* Ta5W5Mo2 (C2/m): DFT (r2SCAN) E$_{f}$ -0.12 eV/atom
* Al3 H2 O6 Pt1 (P-3m1): DFT (r2SCAN) crystal density 6.07 g/cm^3, E$_{hull}$ (compound itself excluded from the hull) 25 meV per atom, cohesive energy E$_{c}$ 5.56 eV/atom, total DOS at the Fermi energy 0.04 per eV per atom
* K2PbNi(NO2)6 (Fm-3): r²SCAN+U and HSE06 highest polar LO phonon frequency 1379 cm-1
* Ag2 Hg1 S4 Si1 (Pmn2$_{1}$), (110)-oriented surface, Hg termination above S: DFT (r2SCAN) E$_{surf}$ 0.21 J/m²
* Ge2B2O5 (P1): DFT (r2SCAN) electron density-of-states effective mass 1.7 m_e, effective density of states at the conduction band edge at 300 K 5.5e+19 cm^-3, energy of the next conduction band above the lowest one 0.54 eV, hole effective mass 17 m_e, valence-band density-of-states effective mass 13 m_e, VB effective density of states at 300 K 1.2e+21 cm^-3
* ordered CdSe$_{0.5}$S$_{0.5}$ (I-42d): r²SCAN+rVV10 and r²SCAN (remark: signs depend on the cell's orientation) piezoelectric polarisation per unit strain, e$_{14}$ -0.28 C m⁻², piezoelectric polarisation per unit strain, e$_{36}$ -0.27 C m⁻²
* Cd1 In4 P4 S1 (R3m), T = 600 K: r²SCAN+rVV10 a-axis phonon thermal conductivity κ$_{ph}$ 9.0 W m⁻¹ K⁻¹, κ$_{lat}$ (b axis) 9.0 W m⁻¹ K⁻¹, κ$_{L}$,c 6.6 W m⁻¹ K⁻¹
* strontium gallium tantalum oxide (Sr$_{4}$GaTaO$_{8}$) (Cmmm): DFT (r2SCAN) E$_{f}$ -3.04 eV/atom
* Ca3ZrSi2O9 (P21/c), P on Si's site, site 4e at 0.4 0.14 0.81, in the growth that favours it most: r²SCAN with HSE06 band edges (remark: further charges may be stable) energy of formation for net charge +1 with the electron chemical potential at the VBM -3.33 eV, energy of formation for net charge 0 with the electron chemical potential at the VBM 1.57 eV, energy of formation for net charge -1 with the electron chemical potential at the VBM 6.50 eV
* palladium aluminum germanide (Pd$_{4}$Al$_{3}$Ge) (R3): DFT (r2SCAN) E$_{f}$ -0.78 eV/atom
* barium zirconium sulfide (Ba$_{4}$Zr$_{3}$S$_{10}$) (P2$_{1}$/c): r²SCAN+rVV10 V/N 26.1 Å³/atom
* corundum (aluminum oxide), vacancy–C complex (VO–CAl): DFT (r2SCAN) (remark: C_Al–v_O(+3) may not be converged; C_Al–v_O can rearrange into a lower defect) complex binding energy for ($\mathrm{C_{Al}}$–$\mathrm{Va_{O}}$)$^{+3}$ from $\mathrm{C_{Al}}^{+1}$ + $\mathrm{Va_{O}}^{+2}$ (> 0 is attractive) 0.49 eV
* zinc silicide (Zn$_{2}$Si) (Fm-3m), +2% (001) biaxial strain, out-of-plane dimension fixed: OFR2 density of states N(E) averaged over approximately E$_{F}$ ± 0.2 eV 0.214 states/eV per atom, mean magnitude of the group velocity on the Fermi surface 9.952 10⁵ m/s, strain energy 5.136 meV per atom, mean in-plane stress (negative in compression) 3.106 GPa
* vanadium dioxide (VO$_{2}$) (P2$_{1}$/c): r²SCAN+U elastic shear modulus 68 GPa, modulus of elasticity 180 GPa
* magnesium gold germanide (Mg$_{5}$Au$_{6}$Ge) (Cmmm): DFT (r2SCAN) ħω_p 6.17 eV, root mean square (RMS) electron velocity on the Fermi surface 9.54 ×10⁵ m/s, figure of merit ρ$_{0λ}$ 13.1 ×10⁻¹⁶ Ω m², minimum plasma energy ħω_p 5.80 eV, ω$_{p}$,max 6.61 eV, ρ$_{0λ}$ along the best axis 11.3 ×10⁻¹⁶ Ω m²
* lanthanum scandium zinc oxide (La$_{2}$ScZnO) (P4/mmm): DFT (r2SCAN) V/N 22.8 Å³/atom